Simulation summary

A substitutional copper impurity at the nickel site in Zr$_{3}$Ni [Cmcm, no. 63] (substitution level 1/6) was studied in r2SCAN+rVV10, where its ΔE$_{sub}$ equals 0.7 eV.